Task: estimate the HSE06 result for Br6Li2Pt in Fm-3m.
Answer: cell volume 1050 Å³ and number of atoms in the cell 36

Task: estimate the r2SCAN result for NaCaF3 in Pnma.
Answer: unit cell volume 285.2 Å³, number of formula units Z 4 and volume per atom 14.26 Å³

Task: estimate the r2SCAN result for Ag4O5Te in C2/c.
Answer: cell volume V 1095 Å³, number of formula units Z 8 and volume per atom 13.69 Å³

Task: estimate the r2SCAN result for K2O4SrZn2 in Pnna.
Answer: cell volume (Z = 4) 574.6 Å³

Task: estimate the r2SCAN result for CoIr4OsTa2 in P4/mmm.
Answer: unit cell volume (8 atoms) 115.8 Å³

Task: estimate the PET-OMat-S (machine-learned potential) result for Heusler MnRh2Sn in Fm-3m.
Answer: cell volume V 249.1 Å³ and number of atoms in the cell 16

Task: estimate the LDA result for GeO2 in P4_12_12.
Answer: cell volume (Z = 4) 165.5 Å³ and volume per atom 13.79 Å³

Q: What does HSE06 give for AlAuSe4Sn in I-4?
A: The volume of the conventional unit cell (14 atoms) is 378.5 Å³ and the volume per atom is 27.03 Å³.

Task: estimate the optPBE-vdW result for Ag3Al in Cmmm.
Answer: unit cell volume 139.5 Å³, number of formula units Z 2 and volume per atom 17.44 Å³

Task: estimate the r2SCAN result for Li2PNS2 in Cmc21.
Answer: cell volume V 378.0 Å³ and number of atoms in the cell 24

Task: estimate the r2SCAN result for Al5Ti2Zr in I4/mmm.
Answer: cell volume 265.8 Å³ and number of atoms in the cell 16

Task: estimate the PBEsol result for Ag3AuPdSn in P1.
Answer: unit cell volume (6 atoms) 102.3 Å³

Task: estimate the r²SCAN+U+rVV10 result for Cl4FeRb in Pnma.
Answer: unit-cell volume (Z = 4) 713.8 Å³

Q: What does r2SCAN give for BiO6ScSr2 in R-3?
A: The cell volume V (hexagonal axes) is 415.1 Å³, the number of formula units Z is 3 and the volume per atom is 13.84 Å³.

Task: estimate the MACE-MPA-0 (machine-learned potential) result for BiGa2InO6 in P-3m1.
Answer: volume of the unit cell (Z = 1) 128.7 Å³

Task: estimate the r2SCAN result for LaMg2Si2 in I4/mmm.
Answer: unit cell volume 216.7 Å³ and number of atoms in the cell 10

Q: What does r2SCAN give for PdSn2 in Fm-3m?
A: The cell volume is 273.2 Å³, the number of atoms in the cell is 12 and the volume per atom is 22.77 Å³.

Task: estimate the PBE result for C2SiTa in P-4m2.
Answer: volume of the conventional unit cell (4 atoms) 50.04 Å³ and volume per atom 12.51 Å³

Q: What does r2SCAN give for IrNiRh3 in P-1?
A: The volume of the unit cell is 132.9 Å³ and the number of atoms in the cell is 10.

Q: What does r2SCAN give for CuZnHgBS4 in I-4?
A: The unit cell volume is 285.2 Å³ and the number of atoms in the cell is 16.

Task: estimate the rMS-RPBEl result for VGe2 in I4/mmm.
Answer: unit-cell volume (Z = 2) 86.91 Å³ and volume per atom 14.49 Å³

Task: estimate the r²SCAN+rVV10 result for CdMg4Pt3 in Im-3m.
Answer: unit cell volume (16 atoms) 259.4 Å³

Q: What does PBEsol give for Rh8Ti in I4/mmm?
A: The unit cell volume (Z = 2) is 245.3 Å³ and the volume per atom is 13.63 Å³.

Task: estimate the r2SCAN result for Co15Mn in Pm-3m.
Answer: cell volume V 177.6 Å³ and number of formula units Z 1